DFT results

When Sc3Co2Zn9 (Immm) is calculated with r2SCAN, the principal component of the electric field gradient at the cobalt site is -1.89 ×10²¹ V/m², the asymmetry parameter η of the Co EFG tensor is 0.73, the Co NQCC (absolute value) is 19.2 MHz and the position of the highest-frequency peak in the cobalt NQR spectrum is 3.88 MHz.
We ran r2SCAN on TiNb6Mo2 (C2/m) and found that its principal component of the electric field gradient at the titanium site is -1.15 ×10²¹ V/m², its asymmetry parameter η of the Ti EFG tensor is 0.23, its Ti NQCC (absolute value) is 6.85 MHz, its position of the highest-frequency peak in the titanium NQR spectrum is 1.46 MHz, its principal component of the electric field gradient at the molybdenum site is 1.49 ×10²¹ V/m² and its asymmetry parameter η of the Mo EFG tensor is 0.49.
We ran r2SCAN on Ti3NbPd2 (P4/mmm) and found that its principal component of the electric field gradient at the niobium site is 9.49 ×10²¹ V/m², its asymmetry parameter η of the Nb EFG tensor is 0.00, its Nb NQCC (absolute value) is 73.4 MHz, its position of the highest-frequency peak in the niobium NQR spectrum is 12.2 MHz, its principal component of the electric field gradient at the palladium site is -6.63 ×10²¹ V/m² and its asymmetry parameter η of the Pd EFG tensor is 0.00.
We ran r2SCAN on Ba2Hg3Pd7O14 (C2/m) and found that its principal component of the electric field gradient at the barium site is 10.8 ×10²¹ V/m², its asymmetry parameter η of the Ba EFG tensor is 0.64, its Ba NQCC (absolute value) is 61.7 MHz and its position of the highest-frequency peak in the barium NQR spectrum is 32.9 MHz.
When BaCuGaGe2 (I-4m2) is calculated with r2SCAN, the principal component of the electric field gradient at the germanium site is -9.79 ×10²¹ V/m², the asymmetry parameter η of the Ge EFG tensor is 0.49, the Ge NQCC (absolute value) is 46.4 MHz and the position of the highest-frequency peak in the germanium NQR spectrum is 7.58 MHz.
When CaNbN2 (R-3m) is calculated with r2SCAN, the principal component of the electric field gradient at the calcium site is -2.75 ×10²¹ V/m², the asymmetry parameter η of the Ca EFG tensor is 0.00, the Ca NQCC (absolute value) is 2.71 MHz, the position of the highest-frequency peak in the calcium NQR spectrum is 0.581 MHz, the principal component of the electric field gradient at the niobium site is -2.63 ×10²¹ V/m² and the asymmetry parameter η of the Nb EFG tensor is 0.00.
When Hf4Se (I-42d) is calculated with r2SCAN, the principal component of the electric field gradient at the hafnium site is 14.2 ×10²¹ V/m², the asymmetry parameter η of the Hf EFG tensor is 0.89, the Hf NQCC (absolute value) is 1153 MHz, the position of the highest-frequency peak in the hafnium NQR spectrum is 226 MHz, the principal component of the electric field gradient at the selenium site is 1.92 ×10²¹ V/m² and the asymmetry parameter η of the Se EFG tensor is 0.00.
When K2CuHgF6 (I4/m) is calculated with r²SCAN+U, the principal component of the electric field gradient at the potassium site is -1.70 ×10²¹ V/m², the asymmetry parameter η of the K EFG tensor is 0.00, the K NQCC (absolute value) is 2.48 MHz, the position of the highest-frequency peak in the potassium NQR spectrum is 1.24 MHz, the principal component of the electric field gradient at the copper site is -21.7 ×10²¹ V/m² and the asymmetry parameter η of the Cu EFG tensor is 0.00.
When Pb2MgO2Cl2 (C2/m) is calculated with r²SCAN+rVV10, the principal component of the electric field gradient at the lead site is -34.0 ×10²¹ V/m², the asymmetry parameter η of the Pb EFG tensor is 0.88, the principal component of the electric field gradient at the magnesium site is -4.65 ×10²¹ V/m², the asymmetry parameter η of the Mg EFG tensor is 0.01, the Mg NQCC (absolute value) is 22.4 MHz and the position of the highest-frequency peak in the magnesium NQR spectrum is 6.72 MHz.
We ran r2SCAN on Mn8Ge (Fmmm) and found that its principal component of the electric field gradient at the germanium site is -1.97 ×10²¹ V/m², its asymmetry parameter η of the Ge EFG tensor is 0.90, its Ge NQCC (absolute value) is 9.32 MHz and its position of the highest-frequency peak in the germanium NQR spectrum is 1.45 MHz.
We ran r2SCAN on Y2ScRhGa3Sn2 (Amm2) and found that its principal component of the electric field gradient at the rhodium site is -2.53 ×10²¹ V/m², its asymmetry parameter η of the Rh EFG tensor is 0.62, its principal component of the electric field gradient at the tin site is -16.6 ×10²¹ V/m² and its asymmetry parameter η of the Sn EFG tensor is 0.07.
We ran r2SCAN on Ba2CaC6O6N6 (R-3) and found that its principal component of the electric field gradient at the barium site is 13.4 ×10²¹ V/m², its asymmetry parameter η of the Ba EFG tensor is 0.00, its Ba NQCC (absolute value) is 76.3 MHz, its position of the highest-frequency peak in the barium NQR spectrum is 38.2 MHz, its principal component of the electric field gradient at the calcium site is -2.85 ×10²¹ V/m² and its asymmetry parameter η of the Ca EFG tensor is 0.00.
When SrCuMnTe3 (Cmcm) is calculated with r²SCAN+rVV10, the principal component of the electric field gradient at the strontium site is 1.14 ×10²¹ V/m², the asymmetry parameter η of the Sr EFG tensor is 0.70, the Sr NQCC (absolute value) is 8.42 MHz, the position of the highest-frequency peak in the strontium NQR spectrum is 1.35 MHz, the principal component of the electric field gradient at the copper site is 0.33 ×10²¹ V/m² and the asymmetry parameter η of the Cu EFG tensor is 0.86.
When PdAg4Au3 (C2/m) is calculated with r2SCAN, the principal component of the electric field gradient at the palladium site is 2.65 ×10²¹ V/m², the asymmetry parameter η of the Pd EFG tensor is 0.82, the Pd NQCC (absolute value) is 42.3 MHz and the position of the highest-frequency peak in the palladium NQR spectrum is 11.5 MHz.
We ran r²SCAN+U on CoSO4 (I-4) and found that its principal component of the electric field gradient at the cobalt site is 2.42 ×10²¹ V/m², its asymmetry parameter η of the Co EFG tensor is 0.00, its Co NQCC (absolute value) is 24.6 MHz, its position of the highest-frequency peak in the cobalt NQR spectrum is 5.27 MHz, its principal component of the electric field gradient at the sulfur site is -0.37 ×10²¹ V/m² and its asymmetry parameter η of the S EFG tensor is 0.00.
When KPuCl6 (C2/m) is calculated with r²SCAN+rVV10, the principal component of the electric field gradient at the potassium site is -0.47 ×10²¹ V/m², the asymmetry parameter η of the K EFG tensor is 0.05, the K NQCC (absolute value) is 0.682 MHz and the position of the highest-frequency peak in the potassium NQR spectrum is 0.341 MHz.